Q: What does LDA give for CdI2-type vanadium diiodide (space group P3̄m1)?
A: The unit cell volume is 87.93 Å³ and the number of formula units Z is 1.

Q: What does r2SCAN give for Bi₂InTeSe₃Cl (space group Cm)?
A: The unit cell volume is 467.9 Å³ and the number of formula units Z is 2.

Task: estimate the r2SCAN+D3 result for Os₃C₄O₄I₈ (space group C2/m).
Answer: unit cell volume 1045 Å³, number of formula units Z 2 and volume per atom 27.51 Å³

Task: estimate the PBEsol result for the zirconium titanium vanadium nitride ZrTiVN₃ (space group P3m1).
Answer: unit cell volume 58.94 Å³ and number of atoms in the cell 6

Task: estimate the vdW-DF-cx result for the rubidium cesium iridium oxide Rb₂CsIrO₆ (space group Fm3̄m).
Answer: unit cell volume 804.0 Å³ and number of atoms in the cell 40

Q: What does r2SCAN give for Sr2GaMoO6 (space group R-3)?
A: The unit cell volume (hexagonal axes, 30 atoms) is 361.5 Å³ and the volume per atom is 12.05 Å³.

Task: estimate the r2SCAN result for the sodium manganese plutonium sulfide Na₄MnPu₃S₈ (space group R3̄m).
Answer: unit cell volume (hexagonal axes) 1086 Å³ and number of atoms in the cell 48

Q: What does r2SCAN give for the zirconium carbide Zr₃C (space group R3̄m)?
A: The unit cell volume (hexagonal axes) is 226.6 Å³, the number of formula units Z is 3 and the volume per atom is 18.88 Å³.

Task: estimate the r2SCAN result for InOsO4 (space group P-421m).
Answer: unit cell volume 141.8 Å³ and number of formula units Z 2

Task: estimate the HSE06 result for Hf₃SiO₈ (space group I4̄2m).
Answer: unit cell volume (24 atoms) 253.2 Å³

Q: What does PBEsol give for the lithium neptunium sulfide Li₃NpS₄ (space group Pmmm)?
A: The unit cell volume (8 atoms) is 146.5 Å³ and the volume per atom is 18.31 Å³.

Task: estimate the PET-MAD-S 1.6 (machine-learned potential) result for Hg₅S₃Te₂ (space group I4̄m2).
Answer: unit cell volume 592.3 Å³ and number of formula units Z 2

Task: estimate the MACE-MPA-0 (machine-learned potential) result for silver aluminum oxide (AgAlO₂) (space group I4̄2d).
Answer: unit cell volume 211.1 Å³ and number of atoms in the cell 16

Q: What does PET-MAD-S 1.6 (machine-learned potential) give for Hg₂MgSSe₂ (space group P3m1)?
A: The unit cell volume (Z = 2) is 328.6 Å³ and the volume per atom is 27.38 Å³.

Task: estimate the PBEsol result for the Ta-Nb-W-Mo compound Ta₃NbW₂Mo₂ (space group Pmm2).
Answer: unit cell volume (8 atoms) 131.1 Å³

Q: What does r2SCAN give for HgSiS (space group Pmn21)?
A: The unit cell volume (6 atoms) is 141.7 Å³.

Task: estimate the PET-OMAD-S (machine-learned potential) result for Pb₂Cd₄Se₃Te₃ (space group P3m1).
Answer: unit cell volume (12 atoms) 412.6 Å³

Task: estimate the PBE result for the cesium platinum germanide CsPt₂Ge₂ (space group Fmmm).
Answer: unit cell volume 545.6 Å³, number of formula units Z 4 and volume per atom 27.28 Å³

Task: estimate the LDA result for B2 CoFe (space group Pm-3m).
Answer: unit cell volume (Z = 1) 21.11 Å³

Q: What does PBE give for ordered Sc₀.₅Al₀.₅N (space group P4/mmm)?
A: The unit cell volume (4 atoms) is 40.73 Å³ and the volume per atom is 10.18 Å³.

Task: estimate the LDA result for germanium(II) oxide (GeO) (space group P2₁3).
Answer: unit cell volume 108.3 Å³ and number of formula units Z 4

Q: What does PBE give for corundum-type Ti2O3 (space group R-3c)?
A: The unit cell volume (hexagonal axes, Z = 6) is 316.1 Å³.

Q: What does PBEsol give for AlF3 (space group Pm-3m)?
A: The unit cell volume is 46.78 Å³ and the number of formula units Z is 1.

Q: What does r2SCAN give for the Ti-W compound Ti₇W (space group P1̄)?
A: The unit cell volume (Z = 1) is 137.4 Å³ and the volume per atom is 17.18 Å³.

Task: estimate the SevenNet-0 (machine-learned potential) result for Si3CGe2 (space group P3m1).
Answer: unit cell volume (Z = 1) 103.2 Å³

Task: estimate the r2SCAN result for maslovite (BiPtTe).
Answer: unit cell volume (Z = 4) 303.8 Å³

Task: estimate the r2SCAN result for the lanthanum nickel arsenide La₉Ni₂As₈ (space group R3̄m).
Answer: unit cell volume (hexagonal axes) 1597 Å³ and number of formula units Z 3

Task: estimate the r2SCAN+rVV10 result for RbAuPo (space group Cmcm).
Answer: unit cell volume (12 atoms) 466.1 Å³

Q: What does HSE06 give for the silver gallium aluminum oxide Ag₈GaAl₇O₁₆ (space group P3̄m1)?
A: The unit cell volume is 356.8 Å³ and the number of formula units Z is 1.

Task: estimate the r2SCAN result for Y3Pt8Al19 (space group P63/mmc).
Answer: unit cell volume 1036 Å³ and number of formula units Z 2

Task: estimate the r2SCAN result for the palladium indium antimonide Pd₄In₃Sb (space group Cmmm).
Answer: unit cell volume 316.4 Å³, number of atoms in the cell 16 and volume per atom 19.77 Å³

Task: estimate the r2SCAN result for the Ca-Cu-Ga compound Ca₅CuGa₄ (space group P4/mmm).
Answer: unit cell volume (10 atoms) 238.5 Å³